DFT results

With r2SCAN, we obtain for La2Y3PdPt (space group P-1) ((001) in-plane biaxial strain of +0.75%) a density of states within about 0.4 eV of the Fermi level of 1.136 states/eV per atom, an energy relative to the unstrained cell of 0.813 meV/atom and a mean in-plane stress, positive in tension of 0.567 GPa. With r²SCAN+rVV10, we obtain for SrBiS2F (space group P4/nmm) an electron mass (in the ab plane) of 0.14 m_e and an electron mass (along c) of 14 m_e.